{"formula": "Ru4YB4", "sg": "I41/acd", "xc": "r²SCAN", "bulk modulus [GPa]": 257}